DFT results

Crystal	Space group	Method	Volume of the conventional unit cell [Å³]	Number of atoms in the cell	Volume per atom [Å³]
Cu2CoO4	Fd-3m	r²SCAN	553.3	56	9.880